Calculated properties

According to PBEsol, ordered In0.5Al0.5Sb (space group P-4m2) has a cell volume (4 atoms) of 127.3 Å³.
At the r²SCAN+D3(BJ) level, PbSn (space group P4/mmm) shows a unit cell volume of 60.45 Å³ and a number of formula units Z of 1.
At the r²SCAN level, ScSe (space group P63/mmc) shows a unit cell volume (Z = 2) of 82.93 Å³.
At the r²SCAN+rVV10 level, YOBr (space group R-3m) shows a volume of the conventional unit cell (hexagonal axes, Z = 6) of 374.4 Å³.
At the r²SCAN level, TiCoAl4 (space group Amm2) shows a volume of the conventional unit cell (Z = 2) of 171.2 Å³.
At the r²SCAN+rVV10 level, RuCo4Al5 (space group P4/mmm) shows a conventional cell volume (10 atoms) of 116.4 Å³.
According to SOGGA, La2ScFeO6 (space group P-6m2) has a unit cell volume of 176.6 Å³ and a number of atoms in the cell of 10.
According to MACE-MPA-0+D3(BJ) (machine-learned potential), GeH3Br (space group Cmc21) (remark: doubtful: it relaxed to a cell whose proportions differ from the given one's by over 8%) has a cell volume (20 atoms) of 375.6 Å³.
According to PBEsol, CaAu3SnGe (space group P-6m2) has a unit cell volume (Z = 1) of 128.8 Å³ and a volume per atom of 21.47 Å³.
According to PBEsol, Sn2Si4C3Ge3 (space group Cm) has a volume of the conventional unit cell (Z = 2) of 406.7 Å³.
According to r²SCAN, InAl2As2Sb (space group Cm) has a cell volume (Z = 2) of 319.9 Å³ and a volume per atom of 26.66 Å³.
At the r²SCAN level, AgCrS2 (space group R3m) shows a unit-cell volume (hexagonal axes, 12 atoms) of 219.8 Å³.